With GFN1-xTB (tight binding), we obtain for In2Ga2AlP5 [Imm2] a unit cell volume of 468.5 Å³ and a number of atoms in the cell of 20.
Calculations on MnFe2PdPt2 [P4mm] with HSEsol (remark: not the ground state) yield a unit cell volume of 84.83 Å³, a number of atoms in the cell of 6 and a volume per atom of 14.14 Å³.
Calculations on B2 TiRu [Pm-3m] with optB88-vdW yield a unit cell volume of 29.29 Å³ and a number of formula units Z of 1.
With r2SCAN+D3(BJ), we obtain for SrCl2 [P-3m1] a unit cell volume of 94.41 Å³ and a number of atoms in the cell of 3.
Calculations on ordered TaPtAl0.5In0.5 [P-4m2] with HSE06 yield a unit cell volume of 114.5 Å³, a number of atoms in the cell of 6 and a volume per atom of 19.08 Å³.
With PBEsol, we obtain for Ba3SrCu4O8 [Cm] a unit cell volume of 499.9 Å³, a number of atoms in the cell of 32 and a volume per atom of 15.62 Å³.
Calculations on LuNi2Si2 [I4/mmm] with HSEsol yield a unit cell volume (10 atoms) of 139.9 Å³.
Calculations on CePtN [Cmcm] with r²SCAN yield a unit cell volume (Z = 4) of 211.0 Å³.
With PBEsol, we obtain for Al3NPAs [P3m1] a unit cell volume of 105.3 Å³ and a number of atoms in the cell of 6.
Calculations on TiNiGe [Pnma] with PBEsol yield a unit cell volume of 162.1 Å³ and a number of atoms in the cell of 12.
Calculations on Ni6Ag2CoCu3Sn4 [Cm] with PBEsol yield a unit cell volume (32 atoms) of 435.7 Å³.
With LDA, we obtain for Cd4ZnO5 [R-3m] a unit cell volume (hexagonal axes) of 361.2 Å³, a number of formula units Z of 3 and a volume per atom of 12.04 Å³.
With PBEsol, we obtain for HfVO4 [I-4m2] a unit cell volume of 148.6 Å³, a number of formula units Z of 2 and a volume per atom of 12.38 Å³.
With r²SCAN, we obtain for TaNbAs2 [Cm] a unit cell volume of 283.7 Å³, a number of formula units Z of 4 and a volume per atom of 17.73 Å³.
With r²SCAN, we obtain for BaMgIrSi [P4/nmm] a unit cell volume (Z = 2) of 219.8 Å³.
With r²SCAN, we obtain for ScAuGa [P-62m] a unit cell volume (9 atoms) of 163.8 Å³.
Calculations on Mg2Nb2O7 [P2_1/c] with r²SCAN yield a unit cell volume of 558.4 Å³ and a number of formula units Z of 4.
With Stillinger-Weber (force field), we obtain for Hg3SeTe2 [C222] a unit cell volume of 762.5 Å³ and a number of formula units Z of 4.
Calculations on Ag3Ni [P4/mmm] with EAM (force field) yield a unit cell volume (Z = 1) of 63.53 Å³ and a volume per atom of 15.88 Å³.
Calculations on strontium hexafluoroplumbate [R-3] with LDA yield a unit cell volume (hexagonal axes, Z = 3) of 302.2 Å³ and a volume per atom of 12.59 Å³.
With LDA, we obtain for MnAu2 [I4/mmm] a unit cell volume of 94.22 Å³ and a number of atoms in the cell of 6.
With r²SCAN, we obtain for LaMg4Rh2 [P4_2/mnm] a unit cell volume of 287.0 Å³ and a number of formula units Z of 2.
With r2SCAN+rVV10, we obtain for RbLuHgTe3 [Cmcm] a unit cell volume (24 atoms) of 818.2 Å³ and a volume per atom of 34.09 Å³.
Calculations on Ca3TeO6 [R-3] with r²SCAN yield a unit cell volume (hexagonal axes) of 399.7 Å³ and a number of formula units Z of 3.